Calculated properties

a dielectric-dependent hybrid + SOC run on La0.5Y0.5AlO3–AgTa0.25Sb0.75O3 heterointerface on a (001) La0.5Y0.5Al0.25Ga0.75O3 substrate (remark: this method failed a lab check: barrier for electrons) finished: barrier height for electrons going from La0.5Y0.5AlO3 to AgTa0.25Sb0.75O3 = -3.629 eV
r2SCAN+U run on NaLa2SbO6 (space group No. 14) finished: mean atomic volume = 13.9 A^3/atom
r2SCAN + SOC run on ordered Sn0.25Ge0.75O2 (space group No. 71), p-type carriers finished: Seebeck coefficient (1e+18 cm⁻³ doping, 900 K) = 692 μV K⁻¹, Seebeck coefficient (1e+19 cm⁻³ doping, 900 K) = 494 μV K⁻¹, Seebeck coefficient (1e+20 cm⁻³ doping, 900 K) = 300 μV K⁻¹, Seebeck coefficient (1e+21 cm⁻³ doping, 900 K) = 131 μV K⁻¹
DFT (r2SCAN) run on CaLaMgZn (space group P4mm) finished: shortest Ca–Zn bond length = 3.16 angstrom, shortest La–Zn bond length = 3.23 angstrom, shortest Ca–Mg bond length = 3.46 angstrom
DFT-PBEsol run on Sc2CoNi5B4 (space group No. 65) finished: aggregate shear-wave velocity VS = 4.423 km s⁻¹, Debye temperature from elastic constants = 676.4 K
DFT (r2SCAN) run on Ca5LaGa6 (space group No. 65) finished: PDOS(EF) of calcium 3d orbitals per eV per atom of Ca = 0.31, PDOS(EF) of lanthanum 5d orbitals per eV per atom of La = 0.74, PDOS(EF) of lanthanum 4f orbitals per eV per atom of La = 0.11, PDOS(EF) of gallium 4s orbitals per eV per atom of Ga = 0.041, PDOS(EF) of gallium 4p orbitals per eV per atom of Ga = 0.48
DFT (r2SCAN) run on Sr2ZnMoO6 (space group No. 87) finished: wavenumber ν̃ of the most intense IR line = 598 cm^-1, infrared intensity IIR of the strongest IR-active phonon = 2930 km/mol, total IR intensity = 11699 km/mol, highest LO frequency of the IR-active modes = 751 cm^-1
PET-OMat-S (machine-learned potential) run on GaInNAs (space group No. 31), biaxial ε∥ = -1%, (001) plane finished: lowest optical phonon frequency at Γ (imaginary shown as negative) = 70.04 cm^-1
DFT (r2SCAN) run on ScTi2Al5 (space group I4/mmm) finished: PDOS(EF) of scandium 3d orbitals per eV per atom of Sc = 0.56, PDOS(EF) of titanium 3d orbitals per eV per atom of Ti = 1.29, PDOS(EF) of aluminum 3p orbitals per eV per atom of Al = 0.18
DFT (r2SCAN) run on BaPdGe2 (space group No. 166) finished: Pd quadrupolar coupling constant CQ (absolute value) = 75.7 MHz, highest nuclear quadrupole resonance frequency of palladium = 22.7 MHz, Vzz(Ge) = -1.44 ×10²¹ V/m², electric field gradient asymmetry η at the germanium nucleus = 0.00, Ge quadrupolar coupling constant CQ (absolute value) = 6.82 MHz, highest nuclear quadrupole resonance frequency of germanium = 1.14 MHz
DFT-PBEsol run on Cs2NaLi3F6 (space group No. 5) finished: average ε∞ = 2.338, orientationally averaged refractive index in the long-wavelength limit = 1.529
DFT (r2SCAN) run on Sc4Ir3Al16 (space group P4/mmm) finished: shear modulus μ = 63.7 GPa, E = 160 GPa, Poisson's ratio σ = 0.26, theoretical density = 4.99 g/cm^3, bulk modulus −V(∂P/∂V) = 110 GPa, universal anisotropic index = 0.44
r2SCAN+rVV10 run on SiCl4 (space group No. 14) finished: effective mass of holes in a direction inclined at 2° to [101] = 6.5 m₀, b-axis hole effective mass = 8.3 m₀, hole effective mass along [10−1] = 8.9 m₀
DFT (r2SCAN) run on WMn4Al3 (space group No. 123) finished: W 5d orbital occupancy per atom = 4.9, normalized first moment of the occupied W 5d projected density of states about EF = -3.40 eV, Mn 3d orbital occupancy per atom = 6.0, normalized first moment of the occupied Mn 3d projected density of states about EF = -2.19 eV, Al 3p orbital occupancy per atom = 2.4, normalized first moment of the occupied Al 3p projected density of states about EF = -3.86 eV
DFT (r2SCAN) run on Sc2Zn3Ga4 (space group No. 64) finished: enthalpy of formation = -0.38 eV per atom
DFT (r2SCAN) run on Pd12Ga3Sn (space group P4/mmm) finished: enthalpy of formation = -0.45 eV per atom
DFT (r2SCAN) run on Ca2Mg12Ga7 (space group No. 147) finished: bulk modulus K = 45 GPa
r2SCAN+rVV10 run on AuIrTe2 (space group No. 166) finished: Vzz(Te) = 7.88 ×10²¹ V/m², electric field gradient asymmetry η at the tellurium nucleus = 0.00
PBEsol+DMFT at 600 K with a fixed double counting run on Ni6CuGa (space group P4/mmm), double counting: fixed, bands: pbesol, kelvin: 600 finished: smaller of the magnetic-ion shares of the valence and conduction band edge states in DMFT, taken as 0 when no gap exists or a wide band sets it = 0.00 %
r2SCAN+rVV10 run on BaMg5Sb4 (space group No. 164) finished: elastic modulus c11 = 74.7 GPa, elastic modulus c12 = 36.6 GPa, elastic modulus c13 = 22.8 GPa, elastic modulus c33 = 81.7 GPa, elastic modulus c44 = 19.0 GPa, elastic modulus c14 = -4.6 GPa
DFT (r2SCAN) run on D022 TaAl3 (space group No. 139), Sb incorporated on the Ta sublattice (Sb_{Ta}), 1 in every 9 substituted finished: substitution energy = 4.79 eV
hybrid DFT (HSE06) run on Fr2Ga2P2O (space group C2/m), on the lattice of Fr2Ga2As2O finished: lowest optical phonon frequency at Γ (imaginary shown as negative) = 33.35 cm^-1
r2SCAN+U run on LaY3Mo4O14 (space group P-1) finished: T_Curie = 128 K, mean-field ordering temperature = 199 K, asymptotic Curie temperature = 196 K, bandwidth of the spin-wave dispersion = 85 meV, spin-wave stiffness = 112 meV Å², exchange stiffness parameter = 1.3 pJ/m
r2SCAN + SOC run on MgZrN2 (space group No. 166) finished: conductivity-to-relaxation-time ratio (undoped, a direction, 900 K) = 0.0025 ×10¹⁸ per Ω m s, undoped electrical conductivity over relaxation time along the c axis at 900 K = 0.0025 ×10¹⁸ per Ω m s
DFT (r2SCAN) run on V2MnNi9 (space group No. 123) finished: spontaneous magnetization = 0.46 T, DOS spin polarization at EF = 63 %
DFT (r2SCAN) run on Pd8Sb (space group No. 139) finished: interband imaginary permittivity ε″ at 3 eV = 9.8, interband imaginary permittivity ε″ at 5 eV = 5.2
DFT-PBEsol run on Co2GaGe2 (space group No. 164) finished: elastic tensor component C33 = 342.8 GPa, elastic tensor component C44 = 60.91 GPa, direction-averaged Drude plasma frequency = 3.959 eV, unscreened plasma energy in the basal plane = 4.302 eV, c-axis Drude plasma frequency = 3.165 eV, (ρλ)_avg over directions = 16.49 10⁻¹⁶ Ω m²
hybrid DFT (HSE06) run on Cr3SBr4Cl3 (space group No. 156) finished: calculated minimum direct band gap = 2.84 eV
HSE06 + SOC run on Ag3TiF7 (space group No. 160), electron carriers finished: Seebeck coefficient (1e+18 cm⁻³ doping, 300 K) = -446 μV K⁻¹, Seebeck coefficient (1e+19 cm⁻³ doping, 300 K) = -253 μV K⁻¹, Seebeck coefficient (1e+20 cm⁻³ doping, 300 K) = -92 μV K⁻¹, Seebeck coefficient (1e+21 cm⁻³ doping, 300 K) = -21 μV K⁻¹
DFT (r2SCAN) run on As2Te3 (space group I213) finished: theoretical density = 3.09 g/cm^3, signed distance to the hull of all other phases (positive above) = 116 meV atom⁻¹, cohesive energy of the solid = 2.39 eV per atom [experiment: As2Te3 (C2/m): cohesive energy = 2.64 eV per atom (heats of formation); As2Te3 (monoclinic, C2/m): density = 6.25 g/cm³]
r2SCAN+U run on CeEuCr2O6 (space group No. 44) finished: shortest Cr–O bond length = 1.96 angstrom, shortest Ce–O bond length = 2.29 angstrom, shortest Eu–O bond length = 2.35 angstrom
DFT (r2SCAN) run on Ti2NiBe3 (space group R-3m) finished: enthalpy of formation = -0.32 eV per atom